r2SCAN+rVV10 with HSE06 band edges gives a film of I4̄2d silver aluminum sulfide (103) on I4̄2d copper aluminum diselenide (103), coincidence cell 2 (remark: not checked against measurements) a valence band step from the substrate to the film of -1.03 eV and a conduction band step from the substrate to the film of -0.15 eV.

r2SCAN gives YPd₂GeSi [I4mm] an average partial charge on yttrium by Bader partitioning of 1.78 e, an average partial charge on palladium by Bader partitioning of -0.76 e, an average partial charge on germanium by Bader partitioning of -0.46 e and an average partial charge on silicon by Bader partitioning of 0.19 e.

vdW-DF3-opt1 gives TaPd [P4/nmm] a D(E) averaged from about 0.2 eV below to about 0.2 eV above E_F of 0.585 states/eV per atom and an avg. Fermi velocity v_F of 4.364 10⁵ m/s.

r2SCAN predicts that Mg5Ag [P-62m] has a modulus of rigidity (G) of 31.7 GPa, an elastic modulus (E) of 77.8 GPa, a Poisson's ratio ν of 0.23, a mass density of 3.08 g/cm^3, a bulk modulus (K) of 47.6 GPa and an A^U of 0.09.

r2SCAN+rVV10 with HSE06 band edges gives a film of R3̄m RbLuO₂(0001) on F4̄3m lithium zinc phosphide (110) a valence band step from the substrate to the film of 1.03 eV and a conduction band step from the substrate to the film of 4.35 eV.

r2SCAN predicts that In₂BC₂ [I4/mmm] has a D(E) averaged from about 0.2 eV below to about 0.2 eV above E_F of 0.122 states/eV per atom.

r2SCAN gives TiV₁₂Mo₆ [P1̄] a magnetic polarization J of 0.040 T and a spin polarization at the Fermi level of -1 %.

PBEsol gives Na2HgSiTe4 [I-42m] (remark: doubtful: the gap is so narrow that the bands may be inverted) a direction-averaged hole mass m_h (harmonic mean) of 0.806 mₑ.